{"compound": "LaNiSb2", "space_group": "P4/nmm", "method": "DFT (r2SCAN)", "absolute value of the nuclear quadrupole coupling constant of nickel [MHz]": 2.73, "highest zero-field quadrupole resonance frequency of the Ni nuclei [MHz]": 1.36}